{"compound": "palmierite-type strontium orthovanadate", "method": "r2SCAN", "electron self-trapping energy [eV]": 0.85, "depth of the self-trapped electron's level [eV]": 2.04, "self-trapping energy of an electron on a metal or metalloid [eV]": 0.85}